Task: estimate the r2SCAN with HSE06 band edges result for Co at the Ge position in CdGeAsP (I212121, No. 24) (Δμ at the growth limit of lowest defect ΔHf).
Answer: formation energy with Fermi level in mid gap 2.20 eV

Q: What does r2SCAN with HSE06 band edges give for Li at the Ca position in NaCaSiO4H (P21, No. 4) (Δμ at the growth limit of lowest defect ΔHf) (remark: further charges may be stable)?
A: The formation energy with Fermi level in mid gap is 0.49 eV.

Task: estimate the r2SCAN with HSE06 band edges result for Cr at the Ga position in Al2GaAs3 (Cc, No. 9) (Δμ at the growth limit of lowest defect ΔHf).
Answer: formation energy with Fermi level in mid gap 1.47 eV

Task: estimate the r2SCAN with HSE06 band edges result for a native Ga interstitial in Ga2Si2O7 (P21/c, No. 14) (Δμ at the growth limit of lowest defect ΔHf) (remark: further charges may be stable).
Answer: formation energy with Fermi level in mid gap 1.65 eV

Task: estimate the r2SCAN+rVV10 with HSE06 band edges result for a vacancy on the O sublattice in C4H12CaO10 (P-1, No. 2) (2i, frac. coords. 0.3 0.14 0.4, atomic μ fixed by the host's decomposition phases).
Answer: formation energy with Fermi level in mid gap 1.53 eV

Q: What does r2SCAN+rVV10 with HSE06 band edges give for Te on Sb's site in BiSb3Se6 (P21/m) (site 2e at 0.35 0.25 0.93, in the growth that favours it most)?
A: The formation energy with Fermi level in mid gap is 0.31 eV.

Task: estimate the r2SCAN with HSE06 band edges result for a S antisite on the Si site in HgAg2SiS4 (I-42m, No. 121) (Δμ at the growth limit of lowest defect ΔHf).
Answer: formation energy with Fermi level in mid gap 2.24 eV

Q: What does r2SCAN with HSE06 band edges give for Zr at the Dy position in AgDy3GeS7 (P63, No. 173) (Δμ at the growth limit of lowest defect ΔHf)?
A: The formation energy with Fermi level in mid gap is 0.98 eV.

Task: estimate the r2SCAN with HSE06 band edges result for I on Se's site in BiRhSe (P213) (in the growth that favours it most) (remark: further charges may be stable).
Answer: formation energy with Fermi level in mid gap 1.10 eV

Q: What does r2SCAN with HSE06 band edges give for a S antisite on the In site in InAg2BS4 (I-4, No. 82) (Δμ at the growth limit of lowest defect ΔHf) (remark: further charges may be stable)?
A: The formation energy with Fermi level in mid gap is 1.80 eV.

Task: estimate the r2SCAN with HSE06 band edges result for Li at the Sr position in NbGaSr2O6 (I4/m, No. 87) (Δμ at the growth limit of lowest defect ΔHf) (remark: further charges may be stable).
Answer: formation energy with Fermi level in mid gap 0.86 eV

Task: estimate the r2SCAN with HSE06 band edges result for Al at the Zn position in alpha-Zn2BaAs2 (Wyckoff 4c, x = 0.05, y = 0.25, z = 0.62, in the chemical potential limit that most favors the defect) (remark: further charges may be stable).
Answer: formation energy with Fermi level in mid gap 0.26 eV

Task: estimate the r2SCAN with HSE06 band edges result for S vacancy in HfOS (P213) (in the growth that favours it most) (remark: further charges may be stable).
Answer: formation energy with Fermi level in mid gap 1.31 eV

Q: What does r2SCAN with HSE06 band edges give for interstitial H in ZnAl10O16 (R3m) (in the growth that favours it most) (remark: further charges may be stable)?
A: The formation energy with Fermi level in mid gap is 0.63 eV.

Task: estimate the r2SCAN with HSE06 band edges result for N at the Sb position in AlPd2Ti2Sb (I-42d, No. 122) (Δμ at the growth limit of lowest defect ΔHf) (remark: further charges may be stable).
Answer: formation energy with Fermi level in mid gap 5.87 eV

Task: estimate the r2SCAN with HSE06 band edges result for Cl on Se's site in pyrite-type MgSe2 (Pa-3) (in the growth that favours it most) (remark: further charges may be stable).
Answer: formation energy with Fermi level in mid gap 1.14 eV

Task: estimate the r2SCAN with HSE06 band edges result for Al at the C position in rhombohedral B4C (R-3m, No. 166) (3a site at x = 0, y = 0, z = 0, growth conditions giving the lowest defect formation energy).
Answer: formation energy with Fermi level in mid gap -0.02 eV

Q: What does r2SCAN with HSE06 band edges give for F on O's site in CaB4O7 (Pmn21) (site 2a at 0 0.78 0.6, in the growth that favours it most) (remark: further charges may be stable)?
A: The formation energy with Fermi level in mid gap is 1.40 eV.

Q: What does r2SCAN with HSE06 band edges give for Ca on Pd's site in Ca2PdO4 (Pbam) (in equilibrium with the phases into which the crystal would decompose) (remark: further charges may be stable)?
A: The formation energy with Fermi level in mid gap is 2.30 eV.

Q: What does r2SCAN with HSE06 band edges give for As on S's site in KNbS2 (P63/mmc) (in the growth that favours it most)?
A: The formation energy with Fermi level in mid gap is 0.69 eV.

Task: estimate the r2SCAN with HSE06 band edges result for Al on Mg's site in Mg2ZnO3 (P-3m1) (in the growth that favours it most).
Answer: formation energy with Fermi level in mid gap -0.07 eV

Q: What does r2SCAN with HSE06 band edges give for a vacancy on the O sublattice in Na2Te2O5 (C2/c, No. 15) (8f (0.25, 0.25, 0.37), growth conditions giving the lowest defect formation energy) (remark: further charges may be stable)?
A: The formation energy with Fermi level in mid gap is 1.37 eV.

Task: estimate the r2SCAN with HSE06 band edges result for Al at the Si position in CdAg2SiS4 (Pmn21, No. 31) (Δμ at the growth limit of lowest defect ΔHf) (remark: further charges may be stable).
Answer: formation energy with Fermi level in mid gap 0.12 eV

Task: estimate the r2SCAN with HSE06 band edges result for Cl at the O position in scheelite-type TcKO4 (I41/a, No. 88) (Δμ at the growth limit of lowest defect ΔHf).
Answer: formation energy with Fermi level in mid gap 1.26 eV

Q: What does r2SCAN with HSE06 band edges give for H in an interstitial position in orthorhombic GaLaO3 (Δμ at the growth limit of lowest defect ΔHf)?
A: The formation energy with Fermi level in mid gap is 1.54 eV.

Task: estimate the r2SCAN+rVV10 with HSE06 band edges result for In on Al's site in In3AlAs4 (P-43m) (in the growth that favours it most).
Answer: formation energy with Fermi level in mid gap -0.04 eV

Q: What does r2SCAN+rVV10 with HSE06 band edges give for As on S's site in TlSbP2S6 (P21) (site 2a at 0.17 0.41 0.52, in the growth that favours it most)?
A: The formation energy with Fermi level in mid gap is 0.33 eV.

Q: What does r2SCAN with HSE06 band edges give for P at the S position in NdSF (P4/nmm, No. 129) (Δμ at the growth limit of lowest defect ΔHf)?
A: The formation energy with Fermi level in mid gap is 1.34 eV.

Q: What does r2SCAN with HSE06 band edges give for an In antisite on the Ag site in In5AgS8 (F-43m, No. 216) (Δμ at the growth limit of lowest defect ΔHf) (remark: further charges may be stable; Its formation energy is below zero at every Fermi level, so either the crystal takes up this defect in bulk, or a competing phase that would limit it isn't listed)?
A: The formation energy with Fermi level in mid gap is -2.01 eV.

Q: What does r2SCAN with HSE06 band edges give for a vacancy on the Ho sublattice in CuHoS2 (Pnma, No. 62) (Δμ at the growth limit of lowest defect ΔHf)?
A: The formation energy with Fermi level in mid gap is 0.97 eV.

Task: estimate the r2SCAN with HSE06 band edges result for K at the Ba position in ZnBa3ON2 (P4/mmm, No. 123) (1a site at x = 0, y = 0, z = 0, growth conditions giving the lowest defect formation energy).
Answer: formation energy with Fermi level in mid gap 1.19 eV

Q: What does r2SCAN with HSE06 band edges give for a native Dy interstitial in Dy2OS2 (Pnma, No. 62) (Δμ at the growth limit of lowest defect ΔHf)?
A: The formation energy with Fermi level in mid gap is 1.92 eV.